Computed values

crystal & space group & system & theory & remark & result \\
\hline
orthorhombic barium strontium silicide Ba$_3$SrSi$_2$ & Pmc2$_1$ & - & r2SCAN + SOC & The undoped crystal's own electrons and holes change the coefficient by 10 μV/K or more up to 10¹⁹ per cm³ at 600 K and up to 10²⁰ at 900 K, and the second set's often at heavier doping and lower temperature too. Those values, of which some even have their sign reversed, hang on the gap, and on giving electrons and holes the same relaxation time. r2SCAN usually makes a gap too narrow. HSE06 gives these bands a gap of 0.60 eV & undoped Seebeck coefficient α at 300 K (scattering rate ∝ DOS) -389 μV/K; undoped Seebeck coefficient α at 600 K (scattering rate ∝ DOS) -267 μV/K; undoped Seebeck coefficient α at 900 K (scattering rate ∝ DOS) -215 μV/K \\
monoclinic KLiMn$_2$Si$_4$O$_{12}$ & C2/m & at 600 K & r2SCAN+U & - & single-grain lattice thermal conductivity κ$_l$ (a axis, 100 nm grain) 4.0 W/m-K; grain-interior phonon thermal conductivity parallel to b at 100 nm grain size 4.4 W/m-K; c-axis κ$_{ph}$ within one 100 nm crystallite 0.71 W/m-K \\
monoclinic silver mercury chloride Ag$_3$HgCl$_6$ & P2$_1$/c & - & r2SCAN+rVV10 & - & avg. Bader vol. (Ag) 18.5 Å³; avg. Bader vol. (Hg) 19.7 Å³; avg. Bader vol. (Cl) 25.4 Å³ \\
tetragonal intermetallic MnRh$_5$Al$_4$ & P4/mmm & (110)-oriented surface, outermost layer MnRh$_5$Al$_4$, subsurface MnRh$_5$Al$_4$ & r²SCAN & - & Δz of surface Rh (positive away from the slab center) -0.09 angstrom; Δz of surface Mn (positive away from the slab center) 0.10 angstrom; Δz of surface Al (positive away from the slab center) 0.02 angstrom \\
AlGa$_3$N$_4$ (010) [wurtzite (11-20)] on an YTaO$_4$ (001) substrate & - & - & r2SCAN+rVV10 with HSE06 band edges & - & VBO (film − the substrate) 1.36 eV; CBO (film − the substrate) -0.54 eV \\
SrP3 & C2/m & - & r²SCAN & - & number of 3p electrons per phosphorus atom in filled states 3.7; occupied P 3p band center relative to the Fermi level -4.25 eV \\
KRhH2F8 & P-1 & - & r2SCAN+rVV10 & - & formation energy relative to the convex hull 37 meV per atom; energy of cohesion 3.46 eV per atom; density ρ 3.12 g/cm3 \\
K3Sc2SbTe6 & C2/m & - & r2SCAN+rVV10 & - & hole eff. mass (a direction) 0.62 m_0; hole effective mass along the b axis 0.74 m_0; hole effective mass perpendicular to the ab plane 14 m_0 \\
triclinic LiAgH$_2$F$_8$ & P$\bar{1}$ & - & r2SCAN + SOC & - & energy separation of the spin-split valence bands 0.00 meV; coefficient α of the SOC-induced valence-band spin splitting 0.00 eV Å; spin-orbit-induced spin splitting in the conduction band 0.00 meV; k-linear conduction-band spin-splitting coefficient 0.00 eV Å \\
tetragonal intermetallic MgAgAu$_2$ & I4/mmm & - & r²SCAN & - & volume-normalized absorption cross section of a small nanosphere in water (400–700 nm) 23 μm²/μm³; volume-normalized absorption cross section of a small nanosphere in water (700–1350 nm) 1.8 μm²/μm³ \\
Sc2Se2S & Immm & - & r2SCAN + SOC & - & r2SCAN-calculated gap including spin-orbit effects 0.68 eV \\
MgCa2F6 & P-31m & +1.5% uniaxial strain along [0001] & r²SCAN & - & lowest zone-center optical phonon frequency (negative if imaginary) -70.49 cm-1; mean high-frequency relative permittivity 2.070; directionally averaged long-wavelength refractive index 1.439; optical anisotropy Δn (n$_e$ − n$_o$) -0.038 \\
Hf5Ge4 & Pnma & at 300 K & r²SCAN & metallic, and in good metals electrons carry most of the heat; the lattice part leaves out scattering by electrons, so may be too high & lattice thermal conductivity (κ$_l$) along [100] 3.6 W/m-K; lattice thermal conductivity κ$_l$ in the b direction 3.4 W/m-K; lattice thermal conductivity along the c axis 3.4 W/m-K \\
Ca2ScMn6Si6 & I4/mmm & - & r²SCAN & - & magnitude of e²qQ/h at the Sc site 8.40 MHz; highest nuclear quadrupole resonance frequency of scandium 1.80 MHz \\
tetragonal indium aluminum nitride InAlN$_2$ & I$\bar{4}$2d & at 600 K & r²SCAN & - & cubic anharmonic force as a percentage of the harmonic force at classical thermal displacements 20; four-phonon percentage of the total scattering rate of heat-carrying phonons 6; percentage of lattice thermal conductivity from wave-like tunnelling 1 \\
YRh2PdGa4 & R-3m & - & r²SCAN & - & formation energy per atom -0.70 eV per atom \\